DFT results

[r²SCAN+rVV10] Cs3KHg2F9 (P-3m1) (remark: the magnetic order is undecided): net magnetic moment per f.u. = 1.00 Bohr magnetons
[r²SCAN+rVV10] CsGaSiSe4 (I-4): net magnetic moment per f.u. = 0.00 Bohr magnetons
[optB86b-vdW] CsSnAs (P6_3mc): net magnetic moment per f.u. = 0.00 Bohr magnetons
[r²SCAN+rVV10] Ca5Bi2Sb2 (Cmce): net magnetic moment per f.u. = 0.00 Bohr magnetons